First-principles data

Formula, Symmetry, Theory, a-axis resistivity at 300 K [μΩ-cm], b-axis resistivity at 300 K [μΩ-cm], Resistivity ρc at T = 300 K [μΩ-cm]
CaAg, Cmcm, DFT-r2SCAN, 15, 14, 7.5